orthorhombic Cu3Ge was studied in MACE-MPA-0 (machine-learned potential), where its cell volume V equals 102.9 Å³ and its number of formula units Z equals 2.